tetragonal Al<sub>4</sub>GaN<sub>5</sub> [I-4] by mBJ → calculated E<sub>g</sub>^dir 4.762 eV
LaPdSn2 [P21/m] by r2SCAN → interband contribution to ε<sub>2</sub> at 3 eV 14, interband contribution to ε<sub>2</sub> at 5 eV 8.6
La5Nd3O12 [P3m1], N on O's site by the study of a defect (r²SCAN, against HSE06's band edges) → defect formation energy (DFE) with E<sub>F</sub> at the center of the band gap, under defect-favoring growth conditions 1.19 eV
hexagonal YAu<sub>2</sub>Ga(0001) slab [P6<sub>3</sub>/mmc], top layer Ga, then Au and, on the other side, top layer Au, then Y by r2SCAN → averaged surface energy E<sub>surf</sub> 1.19 J/m², mean direction-averaged surface stress (tensile positive) 1.8 N/m
monoclinic NbAu<sub>3</sub>Ni [C2/c] by r2SCAN → DOS within ~0.2 eV of E<sub>F</sub> 0.482 states/eV per atom
orthorhombic MgRh<sub>2</sub>P [Cmcm] by r2SCAN → Rh-4d N(E<sub>F</sub>) per eV per Rh atom 0.46, P-3p N(E<sub>F</sub>) per eV per P atom 0.27
orthorhombic Nb<sub>3</sub>AsP<sub>2</sub> [Fdd2] by PET-MAD-S 1.6 (machine-learned potential) → volume per atom 16.5 Å³ per atom
SnTaS3 [Pnma] by r²SCAN+rVV10 → Re(ε) at 633 nm 2.7, ε″(633 nm) 12
Sr3Ga2Al4 [C2/m] by r2SCAN → DOS at the Fermi level 0.34 per eV per atom
tetragonal ScZr<sub>2</sub>Zn [I4/mmm] by r2SCAN → unscreened intraband plasma energy 2.71 eV, lowest bare plasma energy over all polarisations 1.74 eV, lowest plasmon excitation energy 14.84 eV, −ε<sub>1</sub>/ε<sub>2</sub> at 633 nm 0.25, total solar absorptance of an opaque surface 40 %, T<sub>lum</sub> (film thickness 10 nm) 27 %
amorphous germanium-tellurium-sulfur (29 at.% Ge, 31 at.% Te and 40 at.% S) by r²SCAN with HSE06's shift (remark: a learned potential made the glass) → refractive index at a wavelength of 1550 nm 2.741
ScVN [P4/nmm] by r2SCAN → maximum local magnetic moment 0.83 μ_B, volume magnetization μ<sub>0M</sub> 0.10 T, abs(P(E<sub>F</sub>)) 15 %, energy gain of the FM state over the most stable alternative spin configuration -22 meV per magnetic atom